enargite-type copper selenophosphate (biaxial ε∥ = -3%, (001) plane) was studied in r²SCAN, where its longest distance from Cu to its first shell of neighbours equals 2.392 Å and its strain normal to the (001) plane equals 1.925 %.
Cu1 O1 Sc3 (Cmcm) was studied in r²SCAN, where its longest distance from Cu to its first shell of neighbours equals 3.003 Å.